DFT results

With r2SCAN+rVV10, we obtain for Pd1 S2 (P2₁/c) an energy of formation of -0.34 eV/atom. In the lab, Pd1 S2 (Pbca) shows a formation enthalpy of -0.28 eV/atom (298 K).
Calculations on wurtz-stannite Li₂CdSiS₄ with r2SCAN+rVV10 yield an energy of formation of -1.14 eV/atom.
Calculations on Ca1 In2 Ni4 Y2 (C2/m) with DFT (r2SCAN) yield an energy of formation of -0.38 eV/atom.
With DFT (r2SCAN), we obtain for Mg1 Rh1 Tl1 (Pmma) an energy of formation of -0.23 eV/atom.
Calculations on Ag1 Cr4 Ga1 Se8 (F4̄3m) with DFT (r2SCAN) yield an energy of formation of -0.77 eV/atom.
Calculations on Li3Ag3ZnF8 (R-3m) with DFT (r2SCAN) yield an energy of formation of -2.22 eV/atom.
Calculations on KCo2Cr3S8 (C2/m) with DFT (r2SCAN) yield an energy of formation of -0.92 eV/atom.
With LAK, we obtain for Ge1 Te4 Zr1 (Cmc2₁) an energy of formation of -0.52 eV/atom.